r2SCAN with HSE06 band edges gives N on O's site in ZnRh2O4 (Fd-3m) (in the growth that favours it most) (remark: further charges may be stable) a defect formation energy of the -1 charge state for E$_F$ at the valence band edge of 3.60 eV. r2SCAN+U+rVV10 predicts that CoGa$_2$I$_8$ (No. 12) has a theoretical band gap of 1.96 eV.